| Formula | Symmetry | Method | Calculated Kane energy parameter of the lowest vertical band-to-band transition [eV] |
|---|---|---|---|
| Mg2HgTe3 | #9 | r2SCAN+rVV10 | 9.83 |